Computed values

Mobile electrons in Ag₂MgSnSe₄ [I4̄2m] was studied in HSE06 + SOC, where its thermopower S with 1e+18 carriers/cm³ at 600 K equals -340 μV/K, its thermopower S with 1e+19 carriers/cm³ at 600 K equals -161 μV/K and its thermopower S with 1e+20 carriers/cm³ at 600 K equals -54 μV/K.
Within HSE06 hybrid DFT, ZnIn2SnN4 [Pmn21] (carriers: holes) is found to have a smallest HSE06 direct gap between the top two valence bands near the band edge of 0.01 eV.
Li2RhIn [F-43m] was studied in r2SCAN meta-GGA, where its formation enthalpy equals -0.41 eV atom⁻¹.
Within r2SCAN meta-GGA, AgMnTiS₄ [Imma] is found to have a formation enthalpy of -0.99 eV atom⁻¹.
Within r2SCAN+rVV10 shifted to the HSE06 gap, LiPbPaS₄ [Imma] is found to have a calculated absorption onset relative to the band gap of 0.37 eV, a direct absorption edge (α = 10 μm⁻¹) of 3.03 eV, a 589 nm absorption coefficient due to k-conserving transitions of 0.00 per μm and a maximum theoretical PV efficiency for a 0.5-micrometer-thick absorber (direct absorption only) of 11.6 %.
Ga₄B₆O₁₅ [R3] (calculated at 300 K) was studied in r2SCAN meta-GGA, where its lattice thermal conductivity (κl) along [100] equals 5.1 W/(m K), its lattice contribution to the b-axis thermal conductivity equals 5.1 W/(m K) and its lattice thermal conductivity κl in the c direction equals 12 W/(m K).
Y3NiSi3 [C2/m] was studied in r2SCAN meta-GGA, where its bulk modulus equals 98.7 GPa.
Within r2SCAN+rVV10 with HSE06 band edges, Si on P's site in AsP [C2/m] (remark: further charges may be stable) is found to have an ε(+/0) − Ev of 0.08 eV and an Ec − ε(+/0) of 0.19 eV.
CBr3F [Pnma] was studied in HSE06+BSE, where its binding energy of the lowest zero-momentum exciton equals 2.285 eV and its spectral position of the lowest-energy bright exciton equals 3.478 eV.
Cu3O2(BO3) [P21/c] was studied in PBEsol+U (remark: without LO-TO splitting), where its highest phonon wavenumber at q = 0 (without LO–TO splitting) equals 1302 cm⁻¹.
Within r2SCAN meta-GGA, Pd₃Pb₂As [Cmc2₁] is found to have a real part of the dielectric function at 633 nm of -6.8 and an absorptive part ε2 of the complex permittivity for 633 nm light of 20.
Within r2SCAN meta-GGA, SrZrO₂S [P4mm] is found to have a r²SCAN bandgap excluding SOC of 3.49 eV.
WMo₂TiSe₈ [P3m1] (uniaxially strained by +3.6% along [112̄0]) was studied in GFN1-xTB (tight binding) (remark: doubtful: it relaxed to a cell whose proportions differ from the given one's by over 8%), where its atomic volume equals 19.9 A^3/atom.
Within r2SCAN + SOC, hole carriers in famatinite-type Cu₃AsSe₄ (remark: The undoped crystal's own electrons and holes change the coefficient by 10 μV/K or more up to 10²¹ per cm³ at 300 K, up to 10²¹ at 600 K and up to 10²¹ at 900 K, and the second set's often at heavier doping and lower temperature too. Those values hang on the overlap, and on giving electrons and holes the same relaxation time. r2SCAN can close a real gap. HSE06 gives these bands no gap) is found to have a thermopower S with 1e+18 carriers/cm³ at 300 K of 22 μV/K, a thermopower S with 1e+19 carriers/cm³ at 300 K of 22 μV/K, a thermopower S with 1e+20 carriers/cm³ at 300 K of 22 μV/K and a thermopower S with 1e+21 carriers/cm³ at 300 K of 23 μV/K.
Within vdW-DF3-opt1, a mercury substitutional on zinc (Hg_Zn) in ZnBF₅ [C2/c] (1 out of 4) is found to have a calculated maximum gap around the Fermi energy of 3.921 eV and a calculated E_LUMO − E_HOMO of 3.921 eV.
Within r2SCAN+rVV10, Cu₂HfCl₆ [C2/c] is found to have an atomic volume of 24.6 A^3/atom.